First-principles data

Formula & Space group & Case & Method & Seebeck coefficient at 900 K and an electron concentration of 10¹⁹ cm⁻³ in the constant relaxation time approximation [μV/K] & Electron inertial (conductivity) effective mass at 900 K for n = 10¹⁹ cm⁻³ [m₀] & N$_{v}$*K* for 10¹⁹ electrons/cm³ at T = 900 K & Doping-optimized n-type power factor at 900 K for a 10 fs scattering time [μW/(cm K²)] & Best-axis power factor S²σ at optimal electron doping at 900 K for a relaxation time of 10 fs [μW/(cm K²)] & n-type PF_best/PF_worst at 900 K and the optimal doping for the best axis \\
\hline
Zr$_{2}$Ni$_{2}$InBi & I$\bar{4}$2d, tetragonal & temperature: 900, bands: hse06, doping: 19 & Boltzmann transport at a constant relaxation time (r2SCAN's bands fitted to HSE06's, with spin-orbit coupling) & -254 & 0.53 & 3.6 & 52.1 & 55.2 & 1.2 \\